Simulation summary

formula, symmetry, method, unit cell volume (Z = 2) [Å³], volume per atom [Å³]
PtPb, P63/mmc, DFT (r2SCAN), 89.28, 22.32